Simulation summary

1. dehydroxylated pyrophyllite (Al$_2$O$_{11}$Si$_4$) [P$\bar{1}$]: rev-vdW-DF2 cell volume V 222.6 Å³, number of atoms in the cell 17
2. tetragonal AgAlSe$_2$ [P4$_2$/m]: SevenNet-0 (machine-learned potential) cell volume V 271.1 Å³, number of formula units Z 2, volume per atom 33.88 Å³
3. rhombohedral Cr$_3$MoNb$_2$ [R$\bar{3}$m]: r2SCAN+SOC volume of the unit cell (hexagonal axes) 263.2 Å³, number of atoms in the cell 18, volume per atom 14.62 Å³
4. hexagonal Ba$_2$Ga$_3$Ge [P6/mmm]: HISS+SOC unit-cell volume 337.8 Å³, number of atoms in the cell 12
5. monoclinic C$_3$Cl$_2$Li$_6$ [P2$_1$/c]: HSE06 cell volume (22 atoms) 283.8 Å³, volume per atom 12.90 Å³
6. rhombohedral C$_5$Si$_4$Sn [R3m]: PET-OMAD-S (machine-learned potential) volume of the unit cell (hexagonal axes) 342.1 Å³, number of formula units Z 3, volume per atom 11.40 Å³
7. tetragonal Al$_3$Pt$_4$Zn [I4/mmm]: PBEsol unit cell volume 226.8 Å³, number of atoms in the cell 16
8. rhombohedral Ge$_4$S$_3$Te [R3m]: PBEsol cell volume (hexagonal axes) 576.5 Å³, number of formula units Z 3
9. rhombohedral Cl$_6$InKTiTl [R3]: r2SCAN cell volume (hexagonal axes) 886.2 Å³, number of atoms in the cell 30
10. tetragonal Au$_4$Ti [I4/m]: PBEsol unit cell volume (Z = 2) 165.2 Å³
11. trigonal Ge$_2$Ir$_2$MgY [P$\bar{3}$m1]: BLYP unit-cell volume 112.6 Å³, number of formula units Z 1
12. Cu4NCl [P-43m]: PBEsol volume of the conventional unit cell (6 atoms) 94.75 Å³
13. Cd4SeSTe2 [I-4]: SevenNet-l3i5 (machine-learned potential) volume of the conventional unit cell 510.8 Å³, number of formula units Z 2, volume per atom 31.92 Å³
14. chalcopyrite As$_2$GeMg: SevenNet-0 (machine-learned potential) volume of the conventional unit cell 408.5 Å³, number of atoms in the cell 16
15. monoclinic Mg$_4$O$_8$SnZr [P2/m]: PBEsol cell volume V (14 atoms) 157.9 Å³
16. TiVO4 [Cm]: PBE cell volume (24 atoms) 284.2 Å³